Simulation summary

| Compound | Space group | Method | Absolute local spin moment on Fe including SOC [Bohr magnetons] | Total spin moment M_spin with spin–orbit coupling (SOC) [μB per formula unit] |
|---|---|---|---|---|
| WMo3Fe8 | P3m1 | r²SCAN | 2.69 | 21.34 |